1. Sc2CoAl4Ge2 (I4/mmm): r²SCAN unit-cell volume (Z = 2) 302.3 Å³
2. cubic MgPtPdAl (F-43m): r²SCAN unit cell volume (Z = 4) 236.6 Å³
3. argutite (germanium dioxide): GGA-PBEsol unit cell volume 56.55 Å³, number of formula units Z 2
4. monoclinic BaPI (Cc): GGA-PBE conventional cell volume 441.4 Å³, number of atoms in the cell 12
5. TiCrN2 (P4/mmm): GGA-PBEsol cell volume V (4 atoms) 35.73 Å³
6. orthorhombic Gd2Co2Cu (Immm): r²SCAN unit cell volume (Z = 2) 183.6 Å³
7. monoclinic NpFeSi2 (P2_1/m): r²SCAN cell volume V (Z = 2) 132.1 Å³, volume per atom 16.51 Å³
8. monoclinic Cd2Zn3S3Te2 (Cm): PET-OMat-S (machine-learned potential) cell volume 517.7 Å³, number of formula units Z 2, volume per atom 25.89 Å³
9. orthorhombic HfTiPd4 (Cmmm): r²SCAN cell volume V 192.7 Å³, number of formula units Z 2
10. InGaAl4As6 (P3m1): r²SCAN unit-cell volume (Z = 1) 284.9 Å³
11. Ti3Rh2Pd (P4/mmm): MACE-MPA-0 (machine-learned potential) conventional cell volume 91.31 Å³, number of formula units Z 1
12. orthorhombic Cs4Au4Se2TeS (Imm2): HISS unit cell volume 916.7 Å³, number of formula units Z 2, volume per atom 38.19 Å³
13. tetragonal W5Ge3 (I4/mcm): GGA-PBE conventional cell volume 494.1 Å³, number of formula units Z 4, volume per atom 15.44 Å³
14. hexagonal Ge3Sb4 (P6_3/m): GGA-PBE unit-cell volume (14 atoms) 483.8 Å³, volume per atom 34.56 Å³
15. cubic perovskite CaSnO3 (Pm-3m): rigid-ion Morse (force field) unit cell volume 64.70 Å³, number of atoms in the cell 5
16. trigonal Ca2Au2AsBi (P3m1): PBEsol+D3 volume of the conventional unit cell 135.8 Å³, number of atoms in the cell 6